| compound | symmetry | method | remark | enthalpy of formation [eV atom⁻¹] |
|---|---|---|---|---|
| V | Im-3m | DFT-r2SCAN | - | 0.0 |
| Ti4FeSb2 | I4/mcm | DFT-PBEsol | - | -0.5 |
| Be2ZnSSe2 | Cmc21 | DFT-PBEsol | - | -0.8 |
| defect chalcopyrite CdGa2S4 | I-4 | DFT-r2SCAN | - | -0.8 |
| CuPd8Sr3 | R3m, No. 160 | DFT-r2SCAN | - | -0.5 |
| AlBrI2 | P-1, No. 2 | r²SCAN+D3(BJ) | - | -1.2 |
| Al2BN3 | Cmc21, No. 36 | DFT (LDA) | - | -1.5 |
| Cu2HgSeSnTe3 | Cm, No. 8 | DFT-PBEsol | - | -0.1 |
| O2PtZn | R-3m, No. 166 | DFT-PBEsol | - | -0.8 |
| Cl5CsFeTl2 | I4/mcm, No. 140 | r²SCAN+U+rVV10 | - | -1.5 |
| Al3AsP2 | Pmm2, No. 25 | PET-OMAD-S (machine-learned potential) | - | -0.5 |
| BaPb2S3 | P-3m1 | vdW-DF-cx | doubtful: it includes the strain energy of another functional's geometry | -1.3 |